- Sr10Cu5W2Mo3O30 [P-1]: r²SCAN E above hull 36 meV atom⁻¹, E_coh per atom 5.55 eV/atom, mass per unit volume 6.26 g/cc, spin-orbit-corrected formation energy per atom -2.438 eV/atom
- KIn(SeO3)2 [Pnma]: r²SCAN E above hull 0.0 meV atom⁻¹, E_coh per atom 3.92 eV/atom, mass per unit volume 4.36 g/cc
- SnAtBr [Pnma]: r2SCAN+rVV10 E above hull 0.0 meV atom⁻¹, mass per unit volume 6.38 g/cc, spin-orbit-corrected formation energy per atom -0.554 eV/atom
- AgSbP2S6 [P-1]: r2SCAN+rVV10 E above hull 0.0 meV atom⁻¹, E_coh per atom 3.45 eV/atom, mass per unit volume 3.62 g/cc, spin-orbit-corrected formation energy per atom -0.291 eV/atom